HSE06 gives MgTaN2 (space group R-3m, rhombohedral) an elastic constant C13 of 102.8 GPa, an elastic constant C33 of 456.7 GPa, an elastic constant C44 of 132.9 GPa, a Poisson's ratio (Hill average) of 0.216, a longitudinal speed of sound in a polycrystal of 7.025 km/s and a transverse speed of sound in a polycrystal of 4.226 km/s.
PBEsol predicts that BaNiCu2 (space group R-3m, rhombohedral) has an elastic constant C13 of 20.41 GPa, an elastic constant C33 of 105.6 GPa, an elastic constant C44 of 8.64 GPa and a Poisson's ratio (Hill average) of 0.334.
PBEsol predicts that KIrS2 (space group R-3m, rhombohedral) has an elastic constant C13 of 43.91 GPa, an elastic constant C33 of 85.22 GPa, an elastic constant C44 of 36.83 GPa, a Poisson's ratio (Hill average) of 0.262, a longitudinal speed of sound in a polycrystal of 4.629 km/s and a transverse speed of sound in a polycrystal of 2.629 km/s.
GFN1-xTB (tight binding) predicts that ordered Sn0.2Si0.8C (space group P3m1, trigonal) has an elastic constant C13 of 82.57 GPa, an elastic constant C33 of 419.4 GPa, an elastic constant C44 of 93.29 GPa, a Poisson's ratio (Hill average) of 0.246, a Vickers hardness (empirical estimate) of 18.39 GPa and a longitudinal speed of sound in a polycrystal of 9.340 km/s.
PBEsol gives UNiSn2 (space group P4/nmm, tetragonal) (remark: not the ground state) an elastic constant C13 of 55.32 GPa, an elastic constant C33 of 132.0 GPa, an elastic constant C44 of 36.49 GPa, a largest spin moment on one atom of 1.456 μB, a Poisson's ratio (Hill average) of 0.298 and a longitudinal speed of sound in a polycrystal of 3.741 km/s.
r2SCAN predicts that TaMoC2 (space group P-6m2) has an elastic constant C13 of 155.2 GPa, an elastic constant C33 of 829.3 GPa, an elastic constant C44 of 158.1 GPa, a Poisson's ratio (Hill average) of 0.262, a longitudinal speed of sound in a polycrystal of 7.119 km/s and a transverse speed of sound in a polycrystal of 4.043 km/s.
PBEsol gives BaB2GeO6 (space group R-3, rhombohedral) an elastic constant C13 of 84.78 GPa, an elastic constant C33 of 120.5 GPa, an elastic constant C44 of 34.31 GPa and a Poisson's ratio (Hill average) of 0.318.
PBEsol gives BaHSeI (space group P6_3mc, hexagonal) an elastic constant C13 of 11.26 GPa, an elastic constant C33 of 22.92 GPa, an elastic constant C44 of 8.18 GPa, a Poisson's ratio (Hill average) of 0.382, a longitudinal speed of sound in a polycrystal of 2.346 km/s and a transverse speed of sound in a polycrystal of 1.027 km/s.
PBEsol predicts that Al5P2AsN2 (space group I-4m2, tetragonal) has an elastic constant C13 of 82.81 GPa, an elastic constant C33 of 151.9 GPa, an elastic constant C44 of 62.09 GPa, a Poisson's ratio (Hill average) of 0.280, a Vickers hardness (empirical estimate) of 8.907 GPa and a longitudinal speed of sound in a polycrystal of 7.884 km/s.